Formula & Space group & System & Functional & Remark & Result \\
\hline
NbMoAl6 & C2/m & (010) surface, 3.9 Å film & PBEsol+DMFT & - & electronic heat capacity coefficient γ 24.656 mJ/(mol K²) \\
Y2ZnBi4 & P-4m2 & - & r2SCAN+rVV10 & - & energy above hull 69 meV/atom; cohesive energy 3.53 eV/atom; states at Fermi level 0.26 per eV per atom; unenhanced Sommerfeld coefficient 4.20 mJ/(mol K²); density 9.13 g/cm³; formation energy with spin-orbit coupling -0.570 eV/atom \\
SiC:H glass (63 at.% Si, 23 at.% C and 14 at.% H, density 2.222 g/cm³) & - & - & r2SCAN+rVV10 & a learned potential made the glass & vibrational entropy at 300 K 1.71 k_B per atom; zero-point energy 99.4 meV/atom \\
intermetallic Ba$_2$HgBi$_2$ & #36 & - & r2SCAN+rVV10 & - & energy above hull 23 meV/atom; cohesive energy 2.97 eV/atom; states at Fermi level 0.006 per eV per atom; unenhanced Sommerfeld coefficient 0.065 mJ/(mol K²); density 7.60 g/cm³; formation energy with spin-orbit coupling -0.924 eV/atom \\
ZrTaAlC & P63mc & - & DFT (r2SCAN) & - & energy above hull 61 meV/atom; cohesive energy 6.89 eV/atom; states at Fermi level 0.32 per eV per atom; unenhanced Sommerfeld coefficient 3.00 mJ/(mol K²); density 8.26 g/cm³; formation energy with spin-orbit coupling -0.680 eV/atom \\
As$_2$BiMnO$_8$ & #119 & - & r2SCAN+U & - & energy above hull 146 meV/atom; states at Fermi level 0.32 per eV per atom; unenhanced Sommerfeld coefficient 9.0 mJ/(mol K²); density 5.90 g/cm³; formation energy with spin-orbit coupling -1.417 eV/atom \\
intermetallic MgNb$_2$Rh$_2$ & #127 & - & DFT (r2SCAN) & - & energy above hull 143 meV/atom; cohesive energy 5.44 eV/atom; states at Fermi level 0.68 per eV per atom; unenhanced Sommerfeld coefficient 8.05 mJ/(mol K²); density 8.13 g/cm³ \\
intermetallic LaFeZn$_{11}$ & #12 & - & DFT (r2SCAN) & - & energy above hull 74 meV/atom; cohesive energy 2.08 eV/atom; states at Fermi level 0.29 per eV per atom; unenhanced Sommerfeld coefficient 8.7 mJ/(mol K²); density 7.49 g/cm³ \\